DFT (PBE) predicts that magnesite (magnesium carbonate) has a CBM effective mass of 1.19 m0. r2SCAN+rVV10 gives KCaICl2 (Cmcm) a CBM effective mass of 1.05 m0. AM05 gives vacancy-ordered double perovskite cesium hexachlorostannate (biaxial ε_∥ = -0.5%, (001) plane) a CBM effective mass of 0.66 m0. SCAN predicts that TaK₃O₈ (#121) (biaxial ε_∥ = -1.6%, (001) plane) has a CBM effective mass of 1.55 m0.